Calculated properties

Compound; Symmetry; Functional; Remark; Result
V36Au12C25; P31m; DFT (r2SCAN); -; "unit-cell volume (Z = 1) 817.6 Å³; volume per atom 11.20 Å³"
Ba3 O13 V4; C2/c, #15; B3LYP; it relaxed far from the starting structure; "unit-cell volume 1421 Å³; number of formula units Z 4; volume per atom 17.76 Å³"